formula	symmetry	method	result
SrGa2O4 (strontium gallate)	P2_1/c	HSE06+D3	unit cell volume 784.6 Å³; number of formula units Z 8
ordered CaS0.8Se0.2	C2/m	DFT (PBEsol)	cell volume V (20 atoms) 459.7 Å³
NbCa3N3	Cmcm	r2SCAN meta-GGA	unit cell volume 480.1 Å³; number of atoms in the cell 28
YAl4N5	I4/mmm	DFT (PBEsol)	cell volume V 197.7 Å³; number of formula units Z 2
CdZnBi4	F222	vdW-DF-cx	volume of the conventional unit cell 778.7 Å³; number of formula units Z 4
AlAu3Cu4	P4/mmm	r2SCAN meta-GGA	unit cell volume 112.6 Å³; number of atoms in the cell 8; volume per atom 14.08 Å³
LaAl2 (lanthanum dialuminide)	I4_1/amd	r2SCAN meta-GGA	volume of the conventional unit cell 308.0 Å³; number of formula units Z 4; volume per atom 25.67 Å³
C2H6ISb	Pbca	r²SCAN+D3(BJ)	cell volume (Z = 8) 1170 Å³